First-principles data

compound; space group; method; Ga–Br nearest-neighbor distance [Å]; K–Br nearest-neighbor distance [Å]; Tl–Br nearest-neighbor distance [Å]
K2Tl3GaBr6; C2/m; r2SCAN+rVV10; 3.13; 3.22; 3.28